Calculated properties

IrNbB₃ (#63) by r2SCAN meta-GGA → calculated band gap Eg 0.0 eV
Ga₂InNAs₂ (#44) by DFT (PBEsol) → lowest zone-centre optic mode frequency (negative when imaginary) 54.14 cm-1
Pb₂SrBaSe₄ (#10) by r2SCAN meta-GGA → bulk modulus 46 GPa
ScAuC2 (Amm2) by DFT (PBEsol) → lowest zone-centre optic mode frequency (negative when imaginary) 87.12 cm-1
Al₃Co₂Rh (#123), (110) slab, 8.2 Å film by r2SCAN meta-GGA → magnetic moment per atom 0.2 Bohr magnetons per atom
GaCl₂F (#71) by r2SCAN meta-GGA → mass density 3.30 g/cm^3, energy above the lowest-energy combination of other phases 33 meV atom⁻¹, E_coh 3.39 eV/atom
alpha-alumina (#167), C–Ga defect pair (C_Al–Ga_Al) by PBE0 (remark: C_Al–Ga_Al(-1) has rearranged away from the named sites) → pairing energy for (C_Al-Ga_Al)[−] formed from C_Al[−] + Ga_Al[0] (positive = bound) 0.41 eV
CdMnS₂ (#115), on the lattice of MnCoS2 by r2SCAN meta-GGA → electronic DOS in a window of about ±0.2 eV centered on the Fermi energy 0.148 states/eV per atom, spin polarization around the Fermi energy -25.47 %, maximum local spin moment 4.070 Bohr magnetons